Simulation summary

When AlZrMoS5 (space group R-3m) is calculated with r2SCAN+rVV10 (remark: the magnetic order is undecided), the net spin moment is 0.02 μ_B/atom. When Na2DySbTe4 (space group P2/m) is calculated with r2SCAN+rVV10 shifted to the HSE06 gap, the index of refraction at 589 nm almost perpendicular to the ab-plane is 3.65, the refractive index at 589 nm for light polarized at 4° to a is 4.92 and the index of refraction along b at a wavelength of 589 nm is 5.09.